{"compound": "AlGeLaO6Sr", "space_group": "#216", "method": "DFT (r2SCAN)", "volume of the unit cell (40 atoms) [Å³]": 438.0}
{"compound": "tantalum disulfide", "space_group": "#166", "method": "DFT (LDA)", "volume of the conventional unit cell (hexagonal axes) [Å³]": 167.9, "number of formula units Z": 3}